Calculated properties

Within r2SCAN+rVV10, In2Se5 (#12) is found to have a cell volume per atom of 27.2 Å³ per atom.
Within r2SCAN, Sc2Ga3Sn3 (#47) is found to have an unscreened free-carrier plasma energy ħω_p of 6.05 eV, a smallest eigenvalue of the unscreened plasma frequency tensor of 5.08 eV, a ħω of the lowest plasmon of 14.14 eV, a negative of the ratio of the real to the imaginary part of the permittivity at 633 nm of 0.62, a solar absorptance of an opaque sample of 27 % and a daylight transmission at 10 nm thickness of 16 %.
hafnium tritelluride (#11) was studied in optB86b-vdW, where its calculated energy gap equals 0.00 eV.
Within r2SCAN, a (10-1)-oriented surface of La6As5Se (#12) is found to have a surface energy of 0.64 J/m2.
Y2AgIn2 (#194) was studied in r2SCAN, where its cell volume per atom equals 26.2 Å³ per atom.
Within r2SCAN, ZrRhPt (#194) is found to have an unscreened free-carrier plasma energy ħω_p of 3.91 eV, a smallest eigenvalue of the unscreened plasma frequency tensor of 3.72 eV, a ħω of the lowest plasmon of 9.47 eV, a solar absorptance of an opaque sample of 45 %, a daylight transmission at 10 nm thickness of 15 % and a width of the hyperbolic region of 0.00 eV.
Within r2SCAN, La at infinite dilution in Zr3CuO (#63) (remark: it replaces Zr) is found to have a solution enthalpy at the solid solubility limit of 1.63 eV and a volume change of the host lattice of 9.7 Å³ per solute atom.
magnesium thioaluminate (#111) was studied in PBEsol+D3(BJ) (remark: without LO-TO splitting), where its highest optical phonon frequency at Γ equals 497 cm-1.
Within r2SCAN, Ta4Ru5In (#123) is found to have an In 5p electron count per atom (filled states) of 2.2 and a centroid of the occupied In 5p PDOS (EF = 0) of -4.35 eV.
Within r2SCAN, Y2Ni3Ge2 (C2/m) is found to have a modulus of rigidity (G) of 49.3 GPa, a Young's modulus (Y) of 130 GPa, a Poisson ratio of 0.32, a crystal density of 7.14 g/cm^3, a bulk modulus −V(∂P/∂V) of 117 GPa and a universal anisotropy factor AU of 0.91.
Pd substituting for Cu in ScNiCu (I4mm) (1 in 9) was studied in PBEsol, where its substitution energy equals -0.70 eV.
HfGeTe (P4/nmm) was studied in r2SCAN+rVV10, where its modulus of rigidity (G) equals 41.8 GPa, its Young's modulus (Y) equals 98.4 GPa, its Poisson ratio equals 0.18, its crystal density equals 9.17 g/cm^3, its bulk modulus −V(∂P/∂V) equals 34.7 GPa and its universal anisotropy factor AU equals 3.2. Measurements on HfGeTe (P4/nmm) find a density of 9.88 g/cm³ (tetragonal, X-ray density).